DFT results

Crystal, Symmetry, Method, Lowest zone-centre optic mode frequency (negative when imaginary) [1/cm], Direction-averaged CLTE at 300 K [ppm/K], Thermodynamic Grüneisen parameter γth at 300 K, Cp at 300 K [J/(mol K)], Standard entropy at 298.15 K [J/(mol K)]
Cd₂MgS₂Se, Imm2, DFT (PBEsol), 46.81, 3.045, 0.341, 138.66, 213.12
full-Heusler Ru₂TiSi, -, DFT (r2SCAN), 265.8, 6.335, 1.838, 89.16, 92.72